At the r²SCAN level, InAgAu2 (Pmmn, #59) shows a total magnetic moment of 0.00 μB per formula unit.